* tetragonal WTiO$_{4}$ (space group P$\bar{4}$2$_{1}$m): PET-OMat-S (machine-learned potential) (remark: doubtful: it relaxed to a cell whose proportions differ from the given one's by over 8%) cell volume (12 atoms) 138.8 Å³